{"compound": "Pb2In2O5", "space_group": "P4/mmm", "method": "DFT-PBEsol", "formation energy [eV/atom]": -1.19}
{"compound": "AgCuCl6", "space_group": "R-3", "method": "DFT-PBEsol", "formation energy [eV/atom]": -0.26}
{"compound": "Ti4S7O", "space_group": "P1", "method": "MACE-MPA-0 (machine-learned potential)", "remark": "doubtful", "formation energy [eV/atom]": -1.37}
{"compound": "Ti2SnAsTe2", "space_group": "P-4m2", "method": "DFT (LDA)", "formation energy [eV/atom]": -0.57}
{"compound": "WNi9Ga2", "space_group": "P4/mmm", "method": "DFT (r2SCAN)", "formation energy [eV/atom]": -0.22}
{"compound": "Cs2CaCd2Te4", "space_group": "C2/m", "method": "DFT-PBEsol", "formation energy [eV/atom]": -0.96}
{"compound": "Ca3Y3N5", "space_group": "P-1", "method": "DFT (r2SCAN)", "formation energy [eV/atom]": -1.41}
{"compound": "VSe2F5", "space_group": "P-1", "method": "r2SCAN+U+rVV10", "formation energy [eV/atom]": -2.08}
{"compound": "Nb2Ni", "space_group": "I4/mcm", "method": "hybrid DFT (HSE06)", "remark": "doubtful: it includes the strain energy of another functional's geometry", "formation energy [eV/atom]": -0.12}
{"compound": "K2Tl4La2SeS5", "space_group": "Pm", "system": "treated as non-magnetic", "method": "r2SCAN+rVV10", "formation energy [eV/atom]": -1.41}
{"compound": "Fr2UO2S2", "space_group": "C2/m", "method": "r2SCAN+rVV10", "formation energy [eV/atom]": -2.28}
{"compound": "Cs7NaPt4Br8Cl16", "space_group": "Cmm2", "method": "HSEsol", "formation energy [eV/atom]": -1.32}
{"compound": "K2BeO2", "space_group": "P21/c", "method": "DFT (r2SCAN)", "formation energy [eV/atom]": -2.01}
{"compound": "MoIr3", "space_group": "Cmcm", "method": "DFT-PBEsol", "formation energy [eV/atom]": -0.35}
{"compound": "Re3N", "space_group": "P-6m2", "method": "DFT (r2SCAN)", "formation energy [eV/atom]": -0.10}
{"compound": "Ba3Gd4O9", "space_group": "R32", "method": "DFT (r2SCAN)", "formation energy [eV/atom]": -3.36}
{"compound": "NaZrPO5", "space_group": "C2/c", "method": "SevenNet-l3i5 (machine-learned potential)", "formation energy [eV/atom]": -2.68}
{"compound": "BaAu12Al6", "space_group": "R-3m", "method": "DFT (r2SCAN)", "formation energy [eV/atom]": -0.39}
{"compound": "TiNiAl", "space_group": "P63/mmc", "method": "PET-OMat-S (machine-learned potential)", "formation energy [eV/atom]": -0.51}
{"compound": "Nb2Ru3Al", "space_group": "P4/mmm", "method": "optB86b-vdW", "remark": "doubtful: it includes the strain energy of another functional's geometry", "formation energy [eV/atom]": -0.44}
{"compound": "TaNbC2", "space_group": "P63/mmc", "method": "DFT (r2SCAN)", "formation energy [eV/atom]": -0.62}
{"compound": "hafnium mononitride", "space_group": "F-43m", "measured": "HfN (Fm-3m): formation enthalpy = -369.3 kJ/mol, or -1.914 eV/atom (298 K)", "method": "vdW-DF-cx", "remark": "doubtful: it includes the strain energy of another functional's geometry", "formation energy [eV/atom]": -1.62}
{"compound": "Rb2CsKAg4Se4", "space_group": "C2/m", "method": "DFT (LDA)", "formation energy [eV/atom]": -0.67}
{"compound": "TaZr2S5Se", "space_group": "P3m1", "method": "r2SCAN+D3(BJ)", "formation energy [eV/atom]": -1.45}